Computed values

With DFT-LDA, we obtain for tin dioxide [Fd-3m, #227] a unit cell volume (Z = 16) of 692.0 Å³.

With DFT (PBEsol), we obtain for Hf2TiTaN4 [I-4m2, #119] a unit-cell volume of 170.9 Å³ and a number of atoms in the cell of 16.